First-principles data

When an a-B2Si2O7 gate dielectric on GaN is calculated with DFT (r2SCAN) (remark: a learned potential made the glass), the gate dielectric density is 1.89 g/cc and the optical permittivity of the dielectric is 2.02.

We ran DFT (r2SCAN) on an a-Si0.7Sc0.3O1.85 gate dielectric on Si (remark: a learned potential made the glass; this method failed its lab check) and found that its gate dielectric density is 2.528 g/cc and its optical permittivity of the dielectric is 2.528.

We ran DFT (r2SCAN) on an a-Nb0.5Si0.5O1.37N0.59 gate dielectric on GaN (remark: a learned potential made the glass) and found that its gate dielectric density is 3.35 g/cc and its optical permittivity of the dielectric is 3.84.

When an a-Si0.8Nb0.2O2.1 gate dielectric on Si is calculated with DFT (r2SCAN) (remark: a learned potential made the glass; this method failed its lab check), the gate dielectric density is 2.675 g/cc and the optical permittivity of the dielectric is 2.501.